trigonal CaBe2Sb2 (P-3m1)
functional: r2SCAN+rVV10
cell volume V: 109.7 Å³
number of atoms in the cell: 5

Mn4CN (Fdd2)
functional: r2SCAN+rVV10
unit-cell volume: 490.2 Å³
number of atoms in the cell: 48
volume per atom: 10.21 Å³

triclinic TaNbAs4 (P1)
functional: DFT (PBEsol)
cell volume: 106.0 Å³
number of formula units Z: 1

tetragonal Ba4Mg3Ga (P4/mmm)
functional: r2SCAN meta-GGA
cell volume V (8 atoms): 316.6 Å³

orthorhombic MgSnS2 (Pnma)
functional: HSE06+D3
conventional cell volume: 360.5 Å³
number of atoms in the cell: 16

BiMnCrO6 (P42nm)
functional: r2SCAN+U
cell volume: 196.4 Å³
number of atoms in the cell: 18

tetragonal iron(IV) fluoride (I41/amd)
functional: r2SCAN+U
unit cell volume: 556.0 Å³
number of atoms in the cell: 40

tetragonal CoIr2Ga3 (P4/mmm)
functional: r2SCAN meta-GGA
unit cell volume: 79.08 Å³
number of atoms in the cell: 6
volume per atom: 13.18 Å³

tetragonal AuIn2AsTe2 (I-4m2)
functional: HSE06 hybrid DFT
conventional cell volume (Z = 2): 379.2 Å³

In2GaBP4 (Pmm2)
functional: PET-OMAD-S (machine-learned potential)
conventional cell volume (Z = 1): 160.2 Å³
volume per atom: 20.02 Å³

monoclinic Sc8Au6InSn (C2/m)
functional: r2SCAN meta-GGA
volume of the conventional unit cell (Z = 2): 647.9 Å³
volume per atom: 20.25 Å³

monoclinic FeCo3Cu2 (P2/m)
functional: HISS
cell volume V (Z = 1): 74.99 Å³
volume per atom: 12.50 Å³

hexagonal Na6AlAs3 (P63/m)
functional: r2SCAN meta-GGA
unit-cell volume: 505.2 Å³
number of atoms in the cell: 20

CsInI3 (R-3)
functional: r2SCAN+rVV10
volume of the conventional unit cell (hexagonal axes, 30 atoms): 1341 Å³
volume per atom: 44.71 Å³

TbBi2O4Cl (P4/mmm)
functional: HSE06 hybrid DFT
conventional cell volume (Z = 1): 134.4 Å³

triclinic Be4ZnCdSe6 (P1)
functional: OFR2
unit cell volume: 233.7 Å³
number of formula units Z: 1
volume per atom: 19.47 Å³